Within r2SCAN with HSE06 band edges, the point defect Tm_La in lanthanum oxyselenide (space group No. 164) is found to have a no-phonon line energy for hole trapping by the defect in charge state -1 of 3.08 eV, a mean phonon energy of the q → q + 1 hole-capture transition with q = -1 of 44 meV and a PL band maximum ħω_max for radiative capture of a VBM hole in charge state -1 of 2.37 eV.